SrRu2O6 (space group P-31m), strontium vacancy hopping, ion charge: 2, path: the easiest that leads in all three directions; r2SCAN on a learned potential's paths; migration energy for three-dimensional diffusion: 3.32 eV
Fe8Sn (space group R-3); DFT-r2SCAN; bulk modulus: 158 GPa
Mn3Ga2Al (space group Cmmm); PBEsol+DMFT at 600 K with a fixed double counting; magnetic-ion PDOS normalized to the total DOS at the poorer DMFT gap edge (0 when the gap is absent or determined by a wide band): 0.00 %; mean persistent Mn moment (DMFT): 2.81 μ_B
2D heterostructure MoTeSe/WSSe; HSE06 with r2SCAN's spin-orbit shift; calculated band gap of WSSe: 1.904 eV; calculated band gap of MoTeSe: 1.592 eV
RbCuAl(PO4)2 (space group P21/c); r2SCAN+U; electron occupation of the 3p subshell per phosphorus atom: 1.1; centroid of the occupied P 3p PDOS (E_VBM = 0): -5.31 eV; electron occupation of the 2p subshell per oxygen atom: 5.1; centroid of the occupied O 2p PDOS (E_VBM = 0): -2.97 eV
Sr2Ca2Ag15 (space group R-3m); DFT-r2SCAN; cell volume per atom: 21.1 Å³ per atom
ordered ZnTe0.5Se0.5 (space group I-42d), nitrogen substituting for tellurium, in the growth limit that most favours this defect; r2SCAN+rVV10 with HSE06 band edges; E_f(q = 0, E_F = E_VBM): 2.74 eV; E_f(q = -1, E_F = E_VBM): 2.80 eV
YSc3O (space group P21/c); DFT-r2SCAN; Y 4d contribution to N(E_F) in states per eV per Y atom: 0.64; Sc 3d contribution to N(E_F) in states per eV per Sc atom: 0.72; O 2p contribution to N(E_F) in states per eV per O atom: 0.044